Calculated properties

| formula | space group | case | method | elastic shear modulus [GPa] | Young's modulus [GPa] | experimental value |
|---|---|---|---|---|---|---|
| Be₁₈Co₂Fe₂Mo | Fd3̄m, no. 227 | - | DFT-r2SCAN | 131 | 304 | - |
| BaIr2Zn2B | P4/mmm | - | DFT-r2SCAN | 76 | 184 | - |
| tetrataenite (FeNi) | - | - | DFT-r2SCAN | 83.3 | 219 | - |
| F₂Ge | Pnma, no. 62 | - | DFT-r2SCAN | 10 | 25 | - |
| YAlB2O6 | C2/c | - | DFT-r2SCAN | 143.7 | 355 | - |
| LaClF2 | Cmcm | - | DFT-r2SCAN | 27 | 70 | - |
| Cl₃La₃Si | Pm3̄m, no. 221 | spin-restricted | DFT-r2SCAN | 29.8 | 75.3 | - |
| rock-salt LuS | Fm-3m | - | DFT-r2SCAN | 50 | 131 | - |
| Si₃₁Ti | I4̄3m, no. 217 | - | DFT-r2SCAN | 55 | 137 | - |
| MgO | Fm-3m | - | DFT-PBE | 117 | 279 | shear modulus = 132 GPa (periclase, 298 K, polycrystalline average), Young's modulus = 310 GPa (ceramic, typical value) |
| H₂Na₂O | Pnma, no. 62 | - | DFT-PBE | 11.7 | 30 | - |
| scheelite-type BaO₄W | I4₁/a, no. 88 | - | DFT-r2SCAN | 26 | 69 | - |
| Sc2TiMnC4 | Immm | - | DFT-PBE | 121.9 | 299 | - |
| GeTiV | I4/mmm, no. 139 | - | DFT-r2SCAN | 66 | 175 | - |
| CaCo₂P₂ | I4/mmm, no. 139 | spin-restricted | DFT-PBE | 36 | 93 | - |
| ZrIr | Pnma | - | DFT-PBE | 53.3 | 145 | - |